ordered In₀.₇₅Al₀.₂₅P₀.₇₅As₀.₂₅ (Cm), biaxially strained by +2.4% in the (010) plane / PBEsol / hole mass (harmonic mean over directions) 0.126 m_e / energy relative to the unstrained cell 11.58 meV/atom / mean in-plane stress, positive in tension 3.077 GPa